Computed values

crystal  space group  system  theory  remark  result  experimental value
ZnO  R3m  -  DFT-r2SCAN  -  refractive index for light polarized perpendicular to the c axis 2.099; refractive index nc (E ∥ c) 2.109  ZnO (hexagonal, P63mc): refractive index 2.0036 (at 589 nm, in the basal plane); ZnO (zincite, P63mc): refractive index 2 (at 656.3 nm, along c)
MnV3O8  #5  -  r2SCAN+U shifted to the HSE06 gap  -  refractive index in the long-wavelength limit 1.84; optical permittivity ε_opt 3.39; real refractive index (589 nm) 2.02; long-wavelength birefringence 0.025; Δn(589 nm) 0.039; threshold energy for direct absorption of 1 per micrometer 2.32 eV  -
Zn3BeTe4  #215  -  a model fitted to full electron-phonon transport (PBEsol, on bands fitted to HSE06's, with spin-orbit coupling)  -  maximum p-type power factor (direction-averaged, from a model fitted to full matrix elements) 13 μW/(cm K²)  -
D03 Fe3Si  -  -  r2SCAN, for the best-conducting or the mean polarisation  above a zero of ε1 at 1.23 eV that is too damped to count  energy ħω_pl of the lowest plasma resonance (highest-conductivity or mean polarisation) 21.32 eV  -
Mg3Pd2AuIn3  #189  -  DFT-r2SCAN  -  DOS(EF) (with SOC) 0.23 per eV per atom  -
NaTl2GdF6  #87  -  DFT-r2SCAN  -  per-atom electron population of the occupied Gd(4f) states 7.1; normalized first moment of the occupied Gd 4f projected density of states about the VBM -1.20 eV; per-atom electron population of the occupied F(2p) states 5.6; normalized first moment of the occupied F 2p projected density of states about the VBM -2.05 eV  -
Cs2CaF4  #139  -  DFT-r2SCAN  -  energy above the convex hull 0.0 meV atom⁻¹; energy of cohesion 4.49 eV per atom; theoretical density 4.23 g/cc  -
InGeF7  P21  at 300 K  DFT-r2SCAN  -  lattice thermal conductivity 2.1 W/m·K; isotopically pure κph 2.1 W/m·K; lattice thermal conductivity κL for 100 nm grains 1.8 W/m·K; lattice thermal diffusivity 0.75 mm²/s; isochoric heat capacity per unit volume 2.75 MJ/(m³ K); heat-capacity-weighted anharmonic phonon linewidth as a percentage of frequency 3.3  -